Computed values

| formula | symmetry | system | method | remark | result |
|---|---|---|---|---|---|
| Mn2GeC | P6_3/mmc | - | r²SCAN | - | absorptance averaged over the solar spectrum in the opaque limit 45 %; luminous transmittance of a 10 nm thick film 19 %; hyperbolic spectral bandwidth Δ(ħω) 0.00 eV; absorptive part ε_2 of the interband dielectric function averaged from 800 to 2500 nm 32 |
| Rb2U3RuO12 | R-3m | - | HSE06 | - | calculated electronic band gap 1.91 eV |
| Cs2HfTe3O12 | R-3m | - | r²SCAN shifted to the HSE06 gap | - | photon energy hν at the 1 per micron onset of direct absorption 4.05 eV; calculated absorption onset relative to the band gap 0.67 eV; photon energy hν at the 10 per micron onset of direct absorption 4.66 eV; optical absorption coefficient for vertical transitions at a wavelength of 589 nm 0.00 per μm; ideal solar cell efficiency for a 0.5 μm thick absorber with direct absorption only 0.0 % |
| a-SiN0.149 (ρ = 2.263 g/cm³) | - | - | r²SCAN with HSE06's shift | a learned potential made the glass; this method failed a lab check: refractive index | refractive index (633 nm) 3.996 |
| ordered Hf0.5Zr0.5SnS4 | P2/m | - | HSE06+D3(BJ) | - | absorption edge at α = 10 μm⁻¹ 2.472 eV; reflectance R at λ = 589 nm 27.97 %; refractive index at a wavelength of 589 nm 3.224; imaginary refractive index (589 nm) 0.246; refractive index at a wavelength of 193 nm 3.025; imaginary refractive index (193 nm) 1.791 |
| IrCo5Ni | I4mm | (100) slab, 3.8 Å film | r²SCAN | - | surface energy σ 2.54 J/m2 |
| UTeS | Pnma | (101) slab, Te termination above U | r²SCAN | - | Δz of surface Te (positive away from the slab center) 0.24 Å |
| MgO | Ibam | - | r²SCAN | - | stiffness coefficient c11 151 GPa; stiffness coefficient c12 125 GPa; stiffness coefficient c13 67.7 GPa; stiffness coefficient c22 207 GPa; stiffness coefficient c23 83.0 GPa; stiffness coefficient c33 276 GPa |